crystal	symmetry	case	method	remark	result
C$_{18}$H$_{26}$K$_2$N$_2$O$_4$S$_4$	P$\bar{1}$, no. 2	conduction electrons	HSE06 with spin–orbit coupling	-	Seebeck coefficient at 900 K (doping 1e+18 per cm³) -753 μV/K; Seebeck coefficient at 900 K (doping 1e+19 per cm³) -555 μV/K; Seebeck coefficient at 900 K (doping 1e+20 per cm³) -356 μV/K; Seebeck coefficient at 900 K (doping 1e+21 per cm³) -155 μV/K
Na$_2$Se$_2$	P6$_3$/mmc, no. 194	conduction electrons	r2SCAN with spin–orbit coupling	The undoped crystal's own electrons and holes change the coefficient by 10 μV/K or more up to 10¹⁸ per cm³ at 900 K, and the second set's often at heavier doping and lower temperature too. Those values hang on the gap, and on giving electrons and holes the same relaxation time. r2SCAN usually makes a gap too narrow. HSE06 gives these bands a gap of 1.27 eV	Seebeck coefficient at 900 K (doping 1e+18 per cm³) -356 μV/K; Seebeck coefficient at 900 K (doping 1e+19 per cm³) -330 μV/K; Seebeck coefficient at 900 K (doping 1e+20 per cm³) -167 μV/K
PaCs$_2$F$_7$	C2/c, no. 15	hole carriers	r2SCAN with spin–orbit coupling	The holes are so heavy that they may hop rather than move in bands, which the calculation assumes	Seebeck coefficient at 900 K (doping 1e+18 per cm³) 828 μV/K; Seebeck coefficient at 900 K (doping 1e+19 per cm³) 629 μV/K; Seebeck coefficient at 900 K (doping 1e+20 per cm³) 431 μV/K; Seebeck coefficient at 900 K (doping 1e+21 per cm³) 232 μV/K
InScS$_2$	R$\bar{3}$m, no. 166	conduction electrons	HSE06 with spin–orbit coupling	-	Seebeck coefficient at 900 K (doping 1e+18 per cm³) -350 μV/K; Seebeck coefficient at 900 K (doping 1e+19 per cm³) -486 μV/K; Seebeck coefficient at 900 K (doping 1e+20 per cm³) -297 μV/K; Seebeck coefficient at 900 K (doping 1e+21 per cm³) -124 μV/K
Li$_2$O$_2$	C2/m, no. 12	conduction electrons	HSE06 with spin–orbit coupling	-	Seebeck coefficient at 900 K (doping 1e+18 per cm³) -707 μV/K; Seebeck coefficient at 900 K (doping 1e+19 per cm³) -509 μV/K; Seebeck coefficient at 900 K (doping 1e+20 per cm³) -312 μV/K; Seebeck coefficient at 900 K (doping 1e+21 per cm³) -131 μV/K
Cu3PSe2S2	Pmn21	holes	r2SCAN with spin–orbit coupling	The undoped crystal's own electrons and holes change the coefficient by 10 μV/K or more up to 10¹⁹ per cm³ at 900 K, and the second set's often at heavier doping and lower temperature too. Those values hang on the gap, and on giving electrons and holes the same relaxation time. r2SCAN usually makes a gap too narrow. HSE06 gives these bands a gap of 1.56 eV	Seebeck coefficient at 900 K (doping 1e+18 per cm³) 110 μV/K; Seebeck coefficient at 900 K (doping 1e+19 per cm³) 490 μV/K; Seebeck coefficient at 900 K (doping 1e+20 per cm³) 332 μV/K; Seebeck coefficient at 900 K (doping 1e+21 per cm³) 158 μV/K
VAgK$_2$S$_4$	Fddd, no. 70	hole carriers	r2SCAN with spin–orbit coupling	-	Seebeck coefficient at 900 K (doping 1e+18 per cm³) 748 μV/K; Seebeck coefficient at 900 K (doping 1e+19 per cm³) 551 μV/K; Seebeck coefficient at 900 K (doping 1e+20 per cm³) 355 μV/K; Seebeck coefficient at 900 K (doping 1e+21 per cm³) 172 μV/K
W$_2$LaRbO$_8$	C2/m, no. 12	hole carriers	r2SCAN with spin–orbit coupling	The holes are so heavy that they may hop rather than move in bands, which the calculation assumes	Seebeck coefficient at 900 K (doping 1e+18 per cm³) 800 μV/K; Seebeck coefficient at 900 K (doping 1e+19 per cm³) 602 μV/K; Seebeck coefficient at 900 K (doping 1e+20 per cm³) 403 μV/K; Seebeck coefficient at 900 K (doping 1e+21 per cm³) 206 μV/K
RuP$_3$	P$\bar{1}$, no. 2	hole carriers	r2SCAN with spin–orbit coupling	The undoped crystal's own electrons and holes change the coefficient by 10 μV/K or more up to 10¹⁸ per cm³ at 900 K, and the second set's often at heavier doping and lower temperature too. Those values hang on the gap, and on giving electrons and holes the same relaxation time. r2SCAN usually makes a gap too narrow. HSE06 gives these bands a gap of 1.91 eV	Seebeck coefficient at 900 K (doping 1e+18 per cm³) 548 μV/K; Seebeck coefficient at 900 K (doping 1e+19 per cm³) 567 μV/K; Seebeck coefficient at 900 K (doping 1e+20 per cm³) 372 μV/K; Seebeck coefficient at 900 K (doping 1e+21 per cm³) 184 μV/K
AgNa$_2$As	Cmcm, no. 63	hole carriers	HSE06 with spin–orbit coupling	-	Seebeck coefficient at 900 K (doping 1e+18 per cm³) 702 μV/K; Seebeck coefficient at 900 K (doping 1e+19 per cm³) 515 μV/K; Seebeck coefficient at 900 K (doping 1e+20 per cm³) 322 μV/K; Seebeck coefficient at 900 K (doping 1e+21 per cm³) 154 μV/K
MgO	-	conduction electrons	r2SCAN with spin–orbit coupling	-	Seebeck coefficient at 900 K (doping 1e+18 per cm³) -508 μV/K; Seebeck coefficient at 900 K (doping 1e+19 per cm³) -313 μV/K; Seebeck coefficient at 900 K (doping 1e+20 per cm³) -136 μV/K
KY(BH4)4	Cmcm	holes	r2SCAN with spin–orbit coupling	-	Seebeck coefficient at 900 K (doping 1e+18 per cm³) 829 μV/K; Seebeck coefficient at 900 K (doping 1e+19 per cm³) 631 μV/K; Seebeck coefficient at 900 K (doping 1e+20 per cm³) 432 μV/K; Seebeck coefficient at 900 K (doping 1e+21 per cm³) 236 μV/K
In4Se3	Pnnm	electrons	HSE06 with spin–orbit coupling	-	Seebeck coefficient at 900 K (doping 1e+18 per cm³) -351 μV/K; Seebeck coefficient at 900 K (doping 1e+19 per cm³) -258 μV/K; Seebeck coefficient at 900 K (doping 1e+20 per cm³) -132 μV/K
Ta$_2$CaLi$_2$O$_7$	Cmcm, no. 63	conduction electrons	HSE06 with spin–orbit coupling	-	Seebeck coefficient at 900 K (doping 1e+18 per cm³) -639 μV/K; Seebeck coefficient at 900 K (doping 1e+19 per cm³) -441 μV/K; Seebeck coefficient at 900 K (doping 1e+20 per cm³) -245 μV/K; Seebeck coefficient at 900 K (doping 1e+21 per cm³) -70 μV/K
PdNdAs	P6$_3$/mmc, no. 194	conduction electrons	DFT-HSE06	-	Seebeck coefficient at 900 K (doping 1e+18 per cm³) -12 μV/K; Seebeck coefficient at 900 K (doping 1e+19 per cm³) -13 μV/K; Seebeck coefficient at 900 K (doping 1e+20 per cm³) -17 μV/K; Seebeck coefficient at 900 K (doping 1e+21 per cm³) -47 μV/K
cubic TaYBa$_2$O$_6$	-	conduction electrons	r2SCAN with spin–orbit coupling	-	Seebeck coefficient at 900 K (doping 1e+18 per cm³) -737 μV/K; Seebeck coefficient at 900 K (doping 1e+19 per cm³) -539 μV/K; Seebeck coefficient at 900 K (doping 1e+20 per cm³) -343 μV/K; Seebeck coefficient at 900 K (doping 1e+21 per cm³) -162 μV/K
Sr2Bi2O2Te3	C2/m	holes	HSE06 with spin–orbit coupling	-	Seebeck coefficient at 900 K (doping 1e+18 per cm³) 432 μV/K; Seebeck coefficient at 900 K (doping 1e+19 per cm³) 412 μV/K; Seebeck coefficient at 900 K (doping 1e+20 per cm³) 229 μV/K; Seebeck coefficient at 900 K (doping 1e+21 per cm³) 80 μV/K
SnBaTeO$_6$	P$\bar{3}$1c, no. 163	hole carriers	r2SCAN with spin–orbit coupling	The holes are so heavy that they may hop rather than move in bands, which the calculation assumes	Seebeck coefficient at 900 K (doping 1e+18 per cm³) 872 μV/K; Seebeck coefficient at 900 K (doping 1e+19 per cm³) 673 μV/K; Seebeck coefficient at 900 K (doping 1e+20 per cm³) 475 μV/K; Seebeck coefficient at 900 K (doping 1e+21 per cm³) 276 μV/K
In(NO3)3	Cc	holes	HSE06 with spin–orbit coupling	The holes are so heavy that they may hop rather than move in bands, which the calculation assumes	Seebeck coefficient at 900 K (doping 1e+18 per cm³) 775 μV/K; Seebeck coefficient at 900 K (doping 1e+19 per cm³) 576 μV/K; Seebeck coefficient at 900 K (doping 1e+20 per cm³) 377 μV/K; Seebeck coefficient at 900 K (doping 1e+21 per cm³) 174 μV/K
SnCdCu$_2$Te$_3$Se	Cm, no. 8	hole carriers	HSE06 with spin–orbit coupling	-	Seebeck coefficient at 900 K (doping 1e+18 per cm³) -16 μV/K; Seebeck coefficient at 900 K (doping 1e+19 per cm³) 360 μV/K; Seebeck coefficient at 900 K (doping 1e+20 per cm³) 227 μV/K; Seebeck coefficient at 900 K (doping 1e+21 per cm³) 96 μV/K
ZnGeAsP	Cc, no. 9	hole carriers	HSE06 with spin–orbit coupling	-	Seebeck coefficient at 900 K (doping 1e+18 per cm³) 642 μV/K; Seebeck coefficient at 900 K (doping 1e+19 per cm³) 445 μV/K; Seebeck coefficient at 900 K (doping 1e+20 per cm³) 259 μV/K; Seebeck coefficient at 900 K (doping 1e+21 per cm³) 110 μV/K
LaCO	C2/m	electrons	r2SCAN with spin–orbit coupling	-	Seebeck coefficient at 900 K (doping 1e+18 per cm³) -769 μV/K; Seebeck coefficient at 900 K (doping 1e+19 per cm³) -570 μV/K; Seebeck coefficient at 900 K (doping 1e+20 per cm³) -372 μV/K; Seebeck coefficient at 900 K (doping 1e+21 per cm³) -179 μV/K
LiNO3·3H2O	Cmcm	holes	HSE06 with spin–orbit coupling	The holes are so heavy that they may hop rather than move in bands, which the calculation assumes	Seebeck coefficient at 900 K (doping 1e+18 per cm³) 834 μV/K; Seebeck coefficient at 900 K (doping 1e+19 per cm³) 636 μV/K; Seebeck coefficient at 900 K (doping 1e+20 per cm³) 438 μV/K; Seebeck coefficient at 900 K (doping 1e+21 per cm³) 237 μV/K
IO2F	P212121	electrons	r2SCAN with spin–orbit coupling	-	Seebeck coefficient at 900 K (doping 1e+18 per cm³) -662 μV/K; Seebeck coefficient at 900 K (doping 1e+19 per cm³) -464 μV/K; Seebeck coefficient at 900 K (doping 1e+20 per cm³) -268 μV/K; Seebeck coefficient at 900 K (doping 1e+21 per cm³) -105 μV/K
Ba$_2$GeAs$_2$	P2$_1$/c, no. 14	hole carriers	r2SCAN with spin–orbit coupling	The undoped crystal's own electrons and holes change the coefficient by 10 μV/K or more up to 10¹⁸ per cm³ at 600 K and up to 10¹⁹ at 900 K, and the second set's often at heavier doping and lower temperature too. Those values, of which some even have their sign reversed, hang on the gap, and on giving electrons and holes the same relaxation time. r2SCAN usually makes a gap too narrow. HSE06 gives these bands a gap of 0.91 eV	Seebeck coefficient at 900 K (doping 1e+18 per cm³) -124 μV/K; Seebeck coefficient at 900 K (doping 1e+19 per cm³) 302 μV/K; Seebeck coefficient at 900 K (doping 1e+20 per cm³) 277 μV/K; Seebeck coefficient at 900 K (doping 1e+21 per cm³) 110 μV/K
PrAlO3	Pm-3m	electrons	DFT-HSE06	-	Seebeck coefficient at 900 K (doping 1e+18 per cm³) -580 μV/K; Seebeck coefficient at 900 K (doping 1e+19 per cm³) -382 μV/K; Seebeck coefficient at 900 K (doping 1e+20 per cm³) -194 μV/K; Seebeck coefficient at 900 K (doping 1e+21 per cm³) -61 μV/K
Bi$_2$NdO$_4$I	P4/mmm, no. 123	conduction electrons	DFT-HSE06	-	Seebeck coefficient at 900 K (doping 1e+18 per cm³) -467 μV/K; Seebeck coefficient at 900 K (doping 1e+19 per cm³) -273 μV/K; Seebeck coefficient at 900 K (doping 1e+20 per cm³) -109 μV/K
ZnTiN2	Pna21	holes	r2SCAN with spin–orbit coupling	-	Seebeck coefficient at 900 K (doping 1e+18 per cm³) 830 μV/K; Seebeck coefficient at 900 K (doping 1e+19 per cm³) 631 μV/K; Seebeck coefficient at 900 K (doping 1e+20 per cm³) 433 μV/K; Seebeck coefficient at 900 K (doping 1e+21 per cm³) 240 μV/K
Sn$_2$ZnMgAs$_4$	I$\bar{4}$, no. 82	hole carriers	HSE06 with spin–orbit coupling	-	Seebeck coefficient at 900 K (doping 1e+18 per cm³) 620 μV/K; Seebeck coefficient at 900 K (doping 1e+19 per cm³) 439 μV/K; Seebeck coefficient at 900 K (doping 1e+20 per cm³) 252 μV/K; Seebeck coefficient at 900 K (doping 1e+21 per cm³) 110 μV/K
Y$_2$Se$_2$S	Cmcm, no. 63	conduction electrons	r2SCAN with spin–orbit coupling	The undoped crystal's own electrons and holes change the coefficient by 10 μV/K or more up to 10¹⁸ per cm³ at 900 K, and the second set's often at heavier doping and lower temperature too. Those values hang on the gap, and on giving electrons and holes the same relaxation time. r2SCAN usually makes a gap too narrow. HSE06 gives these bands a gap of 1.27 eV	Seebeck coefficient at 900 K (doping 1e+18 per cm³) -507 μV/K; Seebeck coefficient at 900 K (doping 1e+19 per cm³) -373 μV/K; Seebeck coefficient at 900 K (doping 1e+20 per cm³) -187 μV/K
Li2SrTa2O7	I4/mmm	electrons	HSE06 with spin–orbit coupling	-	Seebeck coefficient at 900 K (doping 1e+18 per cm³) -611 μV/K; Seebeck coefficient at 900 K (doping 1e+19 per cm³) -413 μV/K; Seebeck coefficient at 900 K (doping 1e+20 per cm³) -221 μV/K; Seebeck coefficient at 900 K (doping 1e+21 per cm³) -61 μV/K
RhSbS	P2$_1$3, no. 198	conduction electrons	HSE06 with spin–orbit coupling	-	Seebeck coefficient at 900 K (doping 1e+18 per cm³) -791 μV/K; Seebeck coefficient at 900 K (doping 1e+19 per cm³) -610 μV/K; Seebeck coefficient at 900 K (doping 1e+20 per cm³) -412 μV/K; Seebeck coefficient at 900 K (doping 1e+21 per cm³) -216 μV/K